Computed values

When Ba2Ca4P2SbAs [I4mm] is calculated with DD-PBE0, the calculated band-gap energy is 2.5 eV.
We ran r2SCAN+U on NiP4O11 [P21/c] and found that its effective hole mass parallel to a is 2.2 m₀.